Formula  Symmetry  Theory  Result
Ni7 Ti2  No. 69  r²SCAN  unit-cell volume (36 atoms) 417.6 Å³
Ba2HoOsO6  Fm-3m  r²SCAN  unit cell volume (40 atoms) 582.0 Å³
Ca3UO6  R-3  r²SCAN  volume of the conventional unit cell (hexagonal axes) 913.8 Å³; number of formula units Z 6
Ag3 Al2 Ni3  No. 25  HSE06  unit cell volume (Z = 1) 111.0 Å³
Al1 Co1 Zr4  No. 97  r²SCAN  unit cell volume (Z = 2) 236.8 Å³; volume per atom 19.73 Å³
Al1 N6 Sc5  No. 12  SevenNet-0+D3(BJ) (machine-learned potential)  volume of the conventional unit cell (24 atoms) 256.2 Å³
Cd2 Mo1 Zn4  No. 139  r2SCAN+rVV10  volume of the unit cell (14 atoms) 245.1 Å³; volume per atom 17.50 Å³
MgNi2Ga  Fm-3m  LDA  unit cell volume (Z = 4) 192.4 Å³